Computed values

Crystal, Symmetry, Method, Remark, Result
O₂Si, "P2₁/c, monoclinic", PET-OMat-S+D3(BJ) (machine-learned potential), -, volume of the conventional unit cell 329.5 Å³; number of formula units Z 8; volume per atom 13.73 Å³
FrHgLiSe₂, "I4̄m2, tetragonal", GGA-PBEsol, -, volume of the conventional unit cell 281.5 Å³; number of atoms in the cell 10
ordered Sn₀.₅Ge₀.₅Se₀.₅Te₀.₅, "R3m, rhombohedral", LDA, -, volume of the conventional unit cell (hexagonal axes) 311.8 Å³; number of atoms in the cell 12
CGe₃Si₃Sn, "Amm2, orthorhombic", PET-OMat-S (machine-learned potential), -, volume of the conventional unit cell (Z = 2) 308.2 Å³; volume per atom 19.26 Å³
Zr2NS, P4/mmm, GGA-PBE, -, volume of the conventional unit cell (Z = 1) 60.15 Å³
CoNbSe4, P-6m2, rev-vdW-DF2, -, volume of the conventional unit cell 117.7 Å³; number of atoms in the cell 6
As₄Hg₉O₁₆, "R3c, rhombohedral", r²SCAN+rVV10, -, "volume of the conventional unit cell (hexagonal axes, Z = 6) 2582 Å³"
MnNi₃Sc₂, "P6₃/mmc, hexagonal", r²SCAN, doubtful, volume of the conventional unit cell (12 atoms) 171.1 Å³
Al₄BaIrRh₃, "P4/nmm, tetragonal", r²SCAN+rVV10, -, volume of the conventional unit cell 306.0 Å³; number of atoms in the cell 18
Mg₃P₄W, "P1, triclinic", r²SCAN+rVV10, -, volume of the conventional unit cell (Z = 8) 1182 Å³
BaBiS₂Te, "P2₁/m, monoclinic", r²SCAN+rVV10, -, volume of the conventional unit cell 297.0 Å³; number of formula units Z 2; volume per atom 29.70 Å³
AuIrO₂, "P6₃/mmc, hexagonal", GGA-PBEsol, -, volume of the conventional unit cell 103.4 Å³; number of formula units Z 2; volume per atom 12.93 Å³
ordered WVSTe₂.₅Se₀.₅, "Cm, monoclinic", r²SCAN+D3(BJ), -, volume of the conventional unit cell 552.6 Å³; number of atoms in the cell 24
NbVO5, P-1, HSE, -, volume of the conventional unit cell 182.6 Å³; number of atoms in the cell 14; volume per atom 13.04 Å³
AgHgIS, "Pmma, orthorhombic", HSE, -, volume of the conventional unit cell 487.8 Å³; number of formula units Z 4
F₆MnV, "R3̄, rhombohedral", r²SCAN, -, "volume of the conventional unit cell (hexagonal axes, 24 atoms) 309.1 Å³; volume per atom 12.88 Å³"